Simulation summary

| crystal | space group | method | result |
|---|---|---|---|
| BaSrAu | I4mm, no. 107 | r2SCAN+rVV10 | vertical distance between the top and bottom atoms of a layer 3.68 Å; monolayer strain on release from the crystal -1.0 %; bulk interlayer spacing 7.31 Å; min. interlayer contact length 4.58 Å |
| Ag3MgCl8 | C2/m, no. 12 | r2SCAN+rVV10 | vertical distance between the top and bottom atoms of a layer 2.99 Å; bulk interlayer spacing 5.70 Å; min. interlayer contact length 3.46 Å |
| Mg3ZnCl8 | R-3m, no. 166 | r2SCAN+rVV10 | vertical distance between the top and bottom atoms of a layer 2.75 Å; monolayer strain on release from the crystal 0.0 %; bulk interlayer spacing 5.83 Å; min. interlayer contact length 3.72 Å |
| LuSeAt | Pmmn, no. 59 | r2SCAN+rVV10 | vertical distance between the top and bottom atoms of a layer 6.70 Å; bulk interlayer spacing 9.13 Å; min. interlayer contact length 4.26 Å |